Computed values

According to HSE12s, the (1 0 1) surface plane of Ta5W4Al in P4/mmm (slab thickness = 9.6 Å) (remark: doubtful: it includes the strain energy of another functional's geometry) has a surface energy of 3.52 J/m2.
At the r²SCAN level, Zr3MnAl3Ge2 in P-62m shows a states at the Fermi level per eV per atom of its element (Zr 4d) of 0.67, a states at the Fermi level per eV per atom of its element (Mn 3d) of 0.81, a states at the Fermi level per eV per atom of its element (Al 3p) of 0.11, a states at the Fermi level per eV per atom of its element (Ge 4s) of 0.005 and a states at the Fermi level per eV per atom of its element (Ge 4p) of 0.063.